compound, symmetry, system, theory, remark, result
Ga3AlO6, P-1, "O vacancy, site 2i at 0.23 0.33 0.39, in the growth that favours it most", r2SCAN with HSE06 band edges, further charges may be stable, formation energy with Fermi level at valence band top (charge +2) -3.92 eV; formation energy with Fermi level at valence band top (charge +1) -0.91 eV; formation energy with Fermi level at valence band top (charge 0) 1.66 eV
LaGaOS2, Pbcm, "gallium vacancy defect, growth conditions most conducive to defect formation", r2SCAN with HSE06 band edges, -, formation energy with Fermi level at valence band top (charge +1) 1.27 eV; formation energy with Fermi level at valence band top (charge 0) 2.49 eV; formation energy with Fermi level at valence band top (charge -1) 2.61 eV; formation energy with Fermi level at valence band top (charge -2) 4.21 eV; formation energy with Fermi level at valence band top (charge -3) 5.31 eV